DFT results

HSE06 gives orthorhombic Zr$_{2}$NbIr$_{2}$ intermetallic (space group Immm, #71) a unit cell volume (Z = 2) of 189.9 Å³.
HSE06 predicts that orthorhombic ZrNi$_{3}$ intermetallic (space group Fmmm, #69) has a unit cell volume of 205.0 Å³ and a number of atoms in the cell of 16.